Calculated properties

DFT (r2SCAN) gives Ni3Cu (I4/mmm) a modulus of elasticity in shear of 87.6 GPa, a Young's modulus of 230 GPa, a Poisson's ratio of 0.31, a theoretical density of 9.29 g/cm3, a K of 205 GPa and an A^U of 1.3.
HSE06 + SOC predicts that valence-band holes in SbB2O4F (P3_2) has a 300 K Seebeck coefficient when doped to 1e+18 carriers per cubic centimeter of 665 uV/K, a 300 K Seebeck coefficient when doped to 1e+19 carriers per cubic centimeter of 467 uV/K, a 300 K Seebeck coefficient when doped to 1e+20 carriers per cubic centimeter of 272 uV/K and a 300 K Seebeck coefficient when doped to 1e+21 carriers per cubic centimeter of 100 uV/K.
hybrid DFT (HSE06) gives GdIrH6 (R-3m) a calculated electronic band gap of 2.98 eV.
r2SCAN+rVV10 predicts that Rb2HgNp3S8 (R3m) has a shortest Hg–S bond length of 2.50 Å, a shortest Np–S bond length of 2.64 Å and a shortest Rb–S bond length of 3.20 Å.
DFT (r2SCAN) gives Sr2Au6Al3 (R-3c) an E_form of -0.70 eV atom⁻¹.
hybrid DFT (HSE06) predicts that YScSi2O7 (C2) has a calculated electronic band gap of 6.68 eV.
DFT (r2SCAN) gives Sc2TaRu5B2 (P4/mbm) a modulus of elasticity in shear of 115 GPa, a Young's modulus of 297 GPa, a Poisson's ratio of 0.29, a theoretical density of 9.76 g/cm3, a K of 238 GPa and an A^U of 0.10.
r2SCAN+U gives PbCrO(BO3) (Pnma) a largest sphere-integrated spin magnetic moment of 2.40 Bohr magnetons, an avg. spin splitting (VBM − 1 eV to VBM) of 0.009 eV and a splitting between spin-up and spin-down bands averaged over the bottom 1 eV of empty states of 0.014 eV.
r2SCAN+U gives SrLaMnWO6 (I-4) a Mn spin moment magnitude (with SOC) of 4.13 Bohr magnetons and a W spin moment magnitude (with SOC) of 0.38 Bohr magnetons.
r2SCAN+rVV10 gives LiUBr2Cl4 (C2) a U spin moment magnitude (with SOC) of 1.02 Bohr magnetons.
r2SCAN+U+rVV10 predicts that KMn3O6 (Cmcm) has a B_0 of 68 GPa.
HISS gives V3Cu2 (I4/mmm) (at 4 GPa) a calculated electronic band gap of 0.00 eV.